Calculated properties

GGA-PBEsol gives monoclinic cesium barium tin telluride (Cs2BaSn2Te4) [C2/m] a K_0 of 18 GPa.
r²SCAN predicts that monoclinic copper gallium sulfide (Cu5Ga2S7) [C2] has a distance between the nearest copper and sulfur atoms of 2.25 Å and a distance between the nearest gallium and sulfur atoms of 2.28 Å.
LDA predicts that tetragonal Ga3PBi2 [P4/mmm] has a density of electronic states g(E) within roughly 0.2 eV on either side of the Fermi level of 0.461 states/eV per atom.
r²SCAN predicts that cubic TiFe4Al intermetallic [F-43m] has a NN Fe–Fe separation of 2.37 Å, a distance between the nearest iron and aluminum atoms of 2.79 Å and a distance between the nearest titanium and iron atoms of 2.80 Å.
r²SCAN predicts that hexagonal Ti6GeSb2 [P-62m] has a CIELAB lightness of 74, an a* (CIELAB colour) of 6, a b* of 3 and a chroma C* of 7.
HSE gives tetragonal strontium thorium niobium oxide (SrThNb2O8) [I-4] a calculated electronic band gap of 5.61 eV.
r²SCAN gives tetragonal SrCu4Al2 intermetallic [I4/mcm] a CIELAB lightness of 74, an a* (CIELAB colour) of 3, a b* of -2 and a chroma C* of 4.
r2SCAN+rVV10 predicts that F-43m SiGe(110) on P-4m2 AlGaAs2(112) [zincblende (110)], fit 2 has a work of separation W_sep of 2.31 J/m2, a d_min across the interface of 2.39 Å and an interfacial dipole shift of 0.30 eV.